First-principles data

Q: What does PBEsol+DMFT give for Ru3AlCo3 (space group R3m) (remark: not the ground state)?
A: The γ is 53.193 mJ/(mol K²).

Q: What does r²SCAN give for Fe6Ni5Zn (space group Cmmm)?
A: The ΔE_hull is 35 meV per atom, the cohesive energy per atom is 4.48 eV/atom, the DOS(EF) is 0.60 per eV per atom, the unenhanced Sommerfeld coefficient γ is 17.0 mJ/(mol K²) and the calculated density is 8.43 g/cm³.